First-principles data

NiTaB2 [Pnma], (101) surface, spin polarisation off / r²SCAN / electron work function: 4.54 eV
AcPt3S4 [Pm-3n], (211) surface / r2SCAN+rVV10 / electron work function: 4.44 eV
Al4Ag [C2/m], (100) surface, 8.2-Å-thick slab / PBEsol / electron work function: 4.18 eV
ZrGa2-type Al2Ti, (100) surface, 7.9-Å-thick slab / PBE / electron work function: 4.21 eV